Computed values

| Crystal | Space group | System | Functional | Remark | Result |
|---|---|---|---|---|---|
| strontium molybdate | P2₁/c | substitutional N on the O site (N_{O}), site 4e, (x, y, z) = (0.34, 0.6, 0.01), μ limit with the lowest defect E_form | r2SCAN with HSE06 band edges | further charges may be stable | formation energy with Fermi level in mid gap 2.46 eV |
| YHfAu4 | P4/mmm | (100) surface, ending in half a plane of HfAu2 over YAu2 | DFT (r2SCAN) | - | surface energy 1.6 J/m² |
| ScAuSn₅ | P4/mmm | - | DFT (r2SCAN) | - | calculated band gap 0.0 eV |
| Nb₃W₂Mo₄ | P-3m1 | - | DFT (r2SCAN) | - | volume 16 Å³ per atom |
| CsHo(SeO₄)₂ | P-3 | - | hybrid DFT (HSE06) | 4f levels left out | calculated least direct gap 6.24 eV |
| Sr₂HFCl₂ | P-4m2 | - | DFT (r2SCAN) | - | lowest optical phonon at the zone centre (negative if imaginary) 105.1 cm⁻¹; mean electronic relative permittivity 3.030; long-wavelength refractive index (mean over directions) 1.741; birefringence (extraordinary less ordinary index) 0.002 |
| HfNi₄Au | F-43m | - | DFT (r2SCAN) | - | states at the Fermi level per eV per atom of its element (Hf 5d) 0.22; states at the Fermi level per eV per atom of its element (Ni 3d) 0.76; states at the Fermi level per eV per atom of its element (Au 5d) 0.055 |
| YbGa2 | P6/mmm | - | DFT (r2SCAN) | - | mean Bader charge (Yb) 1.35 e; mean Bader charge (Ga) -0.68 e |
| amorphous Te–O (33.3 at.% Te and 66.7 at.% O) | - | substitutional As on the Te site (As_{Te}), mean across sites | hybrid DFT (HSE06) | this method failed its lab check; a learned potential made the glass | effective correlation energy U (charge 0) -1.70 eV |
| Mn₃Fe₄Co₈Ge | Pm-3m | - | DFT (r2SCAN) | - | bulk modulus 209 GPa |
| (221)-oriented AgZn₃ surface | Pm-3m | - | DFT (r2SCAN) | - | surface energy 0.8 J/m² |
| ScW₄Mo₅ | P4/mmm | - | DFT (r2SCAN) | - | colour CIELAB (L*) 82; colour CIELAB (a*) 1; colour CIELAB (b*) 7; colour CIELAB (C*) 7 |
| RbLuO₂ | P6₃/mmc | - | r2SCAN shifted to the HSE06 gap | - | refractive index at long wavelengths 1.86; electronic permittivity 3.46; refractive index at 589 nm 1.89; birefringence at long wavelengths 0.053; birefringence at 589 nm 0.056; Abbe number 43 |
| BaTbAgTe3 | Cmcm | - | DFT (PBEsol) | not the ground state | largest spin moment on one atom 5.812 μB |
| Bi₂ScS₄Br | C2/m | - | r2SCAN+rVV10 | - | field gradient Vzz (Bi) 17.7 ×10²¹ V/m²; field gradient's asymmetry (Bi) 0.75; quadrupole coupling size (Bi) 181 MHz; highest NQR line (Bi) 28.7 MHz; field gradient Vzz (Sc) -1.23 ×10²¹ V/m²; field gradient's asymmetry (Sc) 0.86 |
| MnTaTe4 | P2/m | - | r2SCAN + spin-orbit coupling | - | spin magnetisation 0.28 T |
| YSbV₂O₈ | I-4m2 | - | PET-OMat-S (machine-learned potential) | - | lowest optical phonon at the zone centre (negative if imaginary) -86.86 cm⁻¹ |
| film of Gd₃NbO₇(100) on ZrCoBi(110) | - | - | r2SCAN+rVV10 | - | work of separation 1.50 J/m²; shortest distance across 1.99 Å; interface dipole -1.84 eV |
| arsenic trifluoride | Fm-3m | - | PET-OMAD-S (machine-learned potential) | - | volume 10 Å³ per atom |
| BaPtGaSnGe | Amm2 | 2 + 2 superlattice | r2SCAN+SOC | doubtful: it includes the strain energy of another functional's geometry | energy of formation -0.7 eV per atom |
| Y₃Rh₇P₄ | C2/m | - | DFT (r2SCAN) | - | colour CIELAB (L*) 77; colour CIELAB (a*) -1; colour CIELAB (b*) 5; colour CIELAB (C*) 5 |
| ScHf₂As₃ | C2/m | - | DFT (r2SCAN) | - | interband ε2 (3 eV) 13; interband ε2 (5 eV) 9.2 |
| Hf₂Au₃ | - | film, in (110) orientation,, thickness ~7 Å, Cu replacing the outermost Au atoms | hybrid DFT (HSE06) | doubtful | work function 4.1 eV |
| PdCuZnIn | F-43m | - | DFT (r2SCAN) | - | energy of formation -0.3 eV per atom |